Formula & Symmetry & Method & Result \\
\hline
Rb2SeS3 & C2/c & r2SCAN+rVV10 & hole effective mass at 11° from the c axis 1.8 m_0; hole effective mass along b 2.6 m_0; hole eff. mass (11° from bc-plane normal) 4.7 m_0 \\
MoInBa2O6 & R-3m & r2SCAN+U & hole effective mass in the ab plane 3.8 m_0; effective mass of holes in the c direction 36 m_0 \\
La3CmO7 & Cmcm & r²SCAN & effective mass of holes in the c direction 0.85 m_0; hole effective mass along b 2.2 m_0; a-axis hole effective mass 4.2 m_0 \\
AgCsH2 & I-42d & r²SCAN & hole effective mass in the ab plane 2.2 m_0; effective mass of holes in the c direction 1.5 m_0 \\
Ga2TeSeS & Cc & r2SCAN+rVV10 & hole effective mass at 13° from the normal to the ab plane 0.36 m_0; mh at 13° to [100] 1.4 m_0; hole effective mass along b 3.1 m_0 \\
CaCoHf2N4 & Cmcm & r²SCAN & effective mass of holes in the c direction 1.6 m_0; a-axis hole effective mass 2.8 m_0; hole effective mass along b 3.0 m_0 \\
ZrPbO3 & Pnma & r²SCAN & hole effective mass along b 0.80 m_0; effective mass of holes in the c direction 1.1 m_0; a-axis hole effective mass 1.1 m_0 \\
Ho2CrO6 & C2/c & r²SCAN & hole effective mass along b 1.8 m_0; hole effective mass at 6° from the c axis 2.8 m_0; hole eff. mass (6° from bc-plane normal) 12 m_0 \\